{"formula": "V3Zn", "sg": "Cmmm", "xc": "r²SCAN", "field gradient Vzz (Zn) [×10²¹ V/m²]": -5.25, "field gradient's asymmetry (Zn)": 0.62, "quadrupole coupling size (Zn) [MHz]": 15.5, "highest NQR line (Zn) [MHz]": 4.37}
{"formula": "AgCuCl6", "sg": "P-1", "xc": "r2SCAN+rVV10", "field gradient Vzz (Ag) [×10²¹ V/m²]": -1.91, "field gradient's asymmetry (Ag)": 0.43, "field gradient Vzz (Cu) [×10²¹ V/m²]": -10.0, "field gradient's asymmetry (Cu)": 0.02, "quadrupole coupling size (Cu) [MHz]": 53.4, "highest NQR line (Cu) [MHz]": 26.7}
{"formula": "Hf4CoAuP2", "sg": "Pm", "xc": "r²SCAN", "field gradient Vzz (Co) [×10²¹ V/m²]": -5.23, "quadrupole coupling size (Co) [MHz]": 53.1, "highest NQR line (Co) [MHz]": 11.4}
{"formula": "SrTaGe3", "sg": "P63/mmc", "xc": "r²SCAN", "field gradient Vzz (Sr) [×10²¹ V/m²]": 1.08, "field gradient's asymmetry (Sr)": 0.00, "quadrupole coupling size (Sr) [MHz]": 7.99, "highest NQR line (Sr) [MHz]": 1.33, "field gradient Vzz (Ta) [×10²¹ V/m²]": -18.1, "field gradient's asymmetry (Ta)": 0.00}
{"formula": "Mg6Zn6In", "sg": "Immm", "xc": "r²SCAN", "field gradient Vzz (In) [×10²¹ V/m²]": 12.5, "field gradient's asymmetry (In)": 0.09, "quadrupole coupling size (In) [MHz]": 233, "highest NQR line (In) [MHz]": 38.8}
{"formula": "Nd2Ni2In", "sg": "P4/mbm", "xc": "r²SCAN", "field gradient Vzz (Ni) [×10²¹ V/m²]": 5.92, "field gradient's asymmetry (Ni)": 0.06, "quadrupole coupling size (Ni) [MHz]": 23.2, "highest NQR line (Ni) [MHz]": 11.6, "field gradient Vzz (In) [×10²¹ V/m²]": 6.78, "field gradient's asymmetry (In)": 0.00}
{"formula": "BiCr2TiO8", "sg": "Cmmm", "xc": "r2SCAN+U", "field gradient Vzz (Bi) [×10²¹ V/m²]": -19.4, "field gradient's asymmetry (Bi)": 0.98, "quadrupole coupling size (Bi) [MHz]": 198, "highest NQR line (Bi) [MHz]": 30.3, "field gradient Vzz (Cr) [×10²¹ V/m²]": -2.59, "field gradient's asymmetry (Cr)": 0.21}
{"formula": "Nb4GaSnC2", "sg": "P-6m2", "xc": "r²SCAN", "field gradient Vzz (C) [×10²¹ V/m²]": 0.07, "field gradient's asymmetry (C)": 0.00}
{"formula": "C12H8Br2GeN2", "sg": "C2/c", "xc": "r2SCAN+rVV10", "field gradient Vzz (N) [×10²¹ V/m²]": -4.12, "field gradient's asymmetry (N)": 0.24, "quadrupole coupling size (N) [MHz]": 2.04, "highest NQR line (N) [MHz]": 1.65, "field gradient Vzz (Ge) [×10²¹ V/m²]": -12.3, "field gradient's asymmetry (Ge)": 0.45}
{"formula": "LaScO2S", "sg": "P4mm", "xc": "r²SCAN", "field gradient Vzz (S) [×10²¹ V/m²]": 1.07, "field gradient's asymmetry (S)": 0.00, "quadrupole coupling size (S) [MHz]": 1.80, "highest NQR line (S) [MHz]": 0.902}
{"formula": "Cs3Sc3NpS8", "sg": "R-3m", "xc": "r2SCAN+rVV10", "field gradient Vzz (Cs) [×10²¹ V/m²]": -17.0, "field gradient's asymmetry (Cs)": 0.59, "quadrupole coupling size (Cs) [MHz]": 1.41, "highest NQR line (Cs) [MHz]": 0.291, "field gradient Vzz (Sc) [×10²¹ V/m²]": -0.54, "field gradient's asymmetry (Sc)": 0.95}
{"formula": "Tl3Pu2SnTe6", "sg": "C2/m", "xc": "r2SCAN+rVV10", "field gradient Vzz (Sn) [×10²¹ V/m²]": -2.73, "field gradient's asymmetry (Sn)": 0.30}